Calculated properties

- Ca4BiPO(100) surface (I4mm), outermost layer Ca4BiPO, subsurface Ca4BiPO: r²SCAN calculated surface gap 0.00 eV
- TeSe2(01-18) surface (R-3m), outermost layer Se, subsurface Te: r2SCAN+rVV10 calculated surface gap 0.23 eV
- TlIn3S5(001) surface (C2/m), outermost layer a half-occupied layer of In, subsurface S: r²SCAN calculated surface gap 2.13 eV
- Zr2Ni2GaBi (I-42d), (101) surface, ending in half a plane of Ni over ZrBi, Ni and ZrGa: r²SCAN calculated surface gap 0.32 eV
- InIrSe3 (R-3), (0001) surface, ending in half a plane of In over 3 Se: r2SCAN+rVV10 calculated surface gap 0.00 eV
- SrZnAsF(100) surface (P4/nmm), outermost layer SrZnAsF, subsurface SrZnAsF: r²SCAN calculated surface gap 1.07 eV
- Sr2Pt(OH)8(010) surface (P21/c), outermost layer H, subsurface O: r²SCAN calculated surface gap 3.09 eV
- B2SeS2(110) surface (I41md), outermost layer BS, subsurface Se: r²SCAN calculated surface gap 2.39 eV